Simulation summary

formula  symmetry  system  theory  remark  result
V3Ga  Cmcm  -  r2SCAN  -  L* 79; CIE 1976 a* coordinate 3; CIELAB b* (+ yellow, − blue) -1; chroma (C*_ab) 3
Ti2CN  R-3m  -  linear response in r2SCAN  -  electron-phonon coupling constant λ 0.46
Os3URb2O12  #5  -  r2SCAN  -  electric field gradient V_zz at Rb -1.21 ×10²¹ V/m²; EFG asymmetry (Rb) 0.69; absolute value of the nuclear quadrupole coupling constant of rubidium 3.90 MHz; highest ν_NQR(Rb) 2.10 MHz
NbZrAs2  #187  -  LDA  -  N(E) within ~0.2 eV of E_F 0.556 states/eV per atom
a-Hf-Si-O-N (cation ratio Hf:Si = 74:26, N/(N+O) = 0.11)  -  -  r2SCAN+rVV10  a learned potential made the glass  harmonic vibrational heat capacity per unit mass at 100 K 0.126 J/g·K; harmonic vibrational heat capacity per unit mass at 150 K 0.186 J/g·K; harmonic vibrational heat capacity per unit mass at 200 K 0.235 J/g·K; harmonic vibrational heat capacity per unit mass at 250 K 0.274 J/g·K; harmonic vibrational heat capacity per unit mass at room temperature 0.303 J/g·K; harmonic vibrational heat capacity per unit mass at 400 K 0.344 J/g·K
CsSnAs  P63mc  -  r2SCAN  -  volume per atom 36.2 Å³ per atom
ZnTa2Ti2  #69  -  r2SCAN  -  3d-projected electron count per Ti site in the occupied bands 3.0; DOS-weighted average of E − E_F over occupied Ti 3d states -1.27 eV; 5d-projected electron count per Ta site in the occupied bands 4.1; DOS-weighted average of E − E_F over occupied Ta 5d states -1.73 eV; 3d-projected electron count per Zn site in the occupied bands 9.9; DOS-weighted average of E − E_F over occupied Zn 3d states -7.22 eV
Zn3Pd3Si  #166  -  r2SCAN  -  absolute value of the nuclear quadrupole coupling constant of zinc 19.9 MHz; highest ν_NQR(Zn) 5.74 MHz; electric field gradient V_zz at Si 2.65 ×10²¹ V/m²; EFG asymmetry (Si) 0.00
CuAl2-type FeGe2  -  -  PBEsol  -  volume per atom 13.8 Å³ per atom
Cu3Er2KSe5  #63  -  HSE06  4f levels left out  calculated E_g^dir 2.15 eV
Pt3NiSi4  #11  -  r2SCAN  -  B_0 189 GPa
TlP5  #26  -  HSE06 + spin-orbit coupling  -  Seebeck tensor component S_aa at 900 K without doping 404 μV/K; Seebeck coefficient along b at zero doping and T = 900 K -345 μV/K; intrinsic S_cc(900 K) -816 μV/K
MgGeIrO6  #163  -  r2SCAN  -  average on-site plus induced spin moment μ_s per Ir 2.61 Bohr magnetons
AlCs2Cl5  #107  -  AM05  -  formation energy per atom -1.79 eV per atom
InY3Se2  #71  -  r2SCAN+rVV10  -  imaginary part of the dielectric constant due to interband transitions at 3 eV 7.9; imaginary part of the dielectric constant due to interband transitions at 5 eV 5.3
Ga2Mn2S5  #164  absolute temperature 300 K  r2SCAN+rVV10  -  3rd-order/2nd-order force ratio in percent for thermal displacements with classical statistics 20; percentage contribution of four-phonon processes to the scattering of heat-carrying phonons 13; percent of lattice heat conduction due to interband phonon tunneling 3
AuIrY2C  #123  -  r2SCAN  -  L* 74; CIE 1976 a* coordinate 3; CIELAB b* (+ yellow, − blue) 4; chroma (C*_ab) 5
TiGaSe3  #11  -  r2SCAN+rVV10  -  DOS-weighted average of E − E_F over occupied Se 4p states -3.36 eV
In2GaB2As5  #8  -  MACE-MPA-0 (machine-learned potential)  -  Hill shear modulus 27.51 GPa; E_VRH 72.46 GPa; maximum zone-centre phonon frequency ω_max of the modelled cell 392.9 cm^-1; ΔH_mix relative to GaB4As5 (Cm) and GaIn4As5 (Cm) 167.6 meV atom⁻¹; Poisson's ratio (Voigt–Reuss–Hill average) 0.317; empirically estimated Vickers hardness 4.154 GPa
SrHf0.5Zr0.5O3  I4/mcm  random alloy  r2SCAN  The cell didn't keep the structure that is given, since the atoms of one kind of site moved 0.35 Å together, so its values are those of a distorted form  volume per atom 13.8 Å³ per atom
TaSbSe4  #12  -  r2SCAN+rVV10  -  tantalum 5d density of states at the Fermi energy per eV per tantalum atom 0.60; antimony 5s density of states at the Fermi energy per eV per antimony atom 0.058; antimony 5p density of states at the Fermi energy per eV per antimony atom 0.021; selenium 4p density of states at the Fermi energy per eV per selenium atom 0.082
fresnoite (TiBa2Si2O8)  -  O self-interstitial (O_i)  r2SCAN with HSE06 band edges  -  zero-phonon line for electron capture in charge state +2 3.91 eV; structural relaxation energy after a defect of charge +2 captures an electron 1.50 eV; average phonon energy for electron capture in charge state +2 103 meV; free-to-bound emission peak (radiative electron capture, initial q = +2) 2.41 eV; PL FWHM (300 K, electron capture, initial charge +2) 0.94 eV
trigonal K2GeF6  -  Ba dopant on a K site (Ba_K), defect formation energy minimized over growth conditions  r2SCAN with HSE06 band edges  -  formation energy ΔE_f with the Fermi level at the center of the bandgap -0.91 eV
amorphous Zr–Hf–P alloy (53 at.% Zr, 34 at.% Hf and 13 at.% P)  -  -  r2SCAN  a learned potential made the glass; some cells are partly ordered  harmonic vibrational heat capacity per unit mass at 500 K 0.217 J/g·K; harmonic vibrational heat capacity per unit mass at 600 K 0.218 J/g·K
niningerite (MgS)  -  -  r2SCAN+rVV10  -  largest principal value of the r2SCAN BTE lattice thermal conductivity tensor at room temperature 19.05 W/(m K)
PtCr3Hf2  #166  -  PBEsol  -  formation energy per atom -0.33 eV per atom
Al5Rh2Ni2Si3  #42  -  PBEsol  -  N(E) within ~0.4 eV of E_F 0.402 states/eV per atom
TiGe4O10  P-1  -  Meep, on r2SCAN with the gap of HSE06  -  metalens zone efficiency at 633 nm 28.6 %
GaIr5Sc2Si2  #127  193Ir nuclear gamma resonance (NGR) spectrum  r2SCAN  -  ⟨δ⟩ relative to Ir metal -0.09 mm/s
C8H18N2NiO6  P21  -  r2SCAN+rVV10  -  site-projected magnetic moment of Ni 1.65 Bohr magnetons
Al2Ga2B3P7  #44  -  PBEsol  -  formation energy per atom -0.28 eV per atom
Zr3P  #63  (131) surface plane  r2SCAN  -  E_surf 1.86 J m⁻²